First-principles data

- cubic Ti₇Te (Fm3̄m): SevenNet-0 (machine-learned potential) conventional cell volume 572.7 Å³, number of atoms in the cell 32, volume per atom 17.90 Å³
- Si2S3O (C2): HSE06 volume of the unit cell 250.2 Å³, number of formula units Z 2